Calculated properties

K2NaLiPbO4 in Cm; GGA-PBEsol; cell volume V (Z = 2) 272.1 Å³; volume per atom 15.11 Å³
Ge2Si3 in C2/c; HSE; cell volume V 420.9 Å³; number of formula units Z 4